DFT results

Compound & Space group & Theory & Result \\
\hline
Ga4CO4 & Cmc21 & DFT-r2SCAN & Ga-projected mean phonon frequency 240 cm^-1; C-projected mean phonon frequency 683 cm^-1; O-projected mean phonon frequency 472 cm^-1 \\
InMnMgO$_4$ & P4$_1$22 & r²SCAN+U & Mg-projected mean phonon frequency 333 cm^-1; Mn-projected mean phonon frequency 283 cm^-1; In-projected mean phonon frequency 169 cm^-1; O-projected mean phonon frequency 441 cm^-1 \\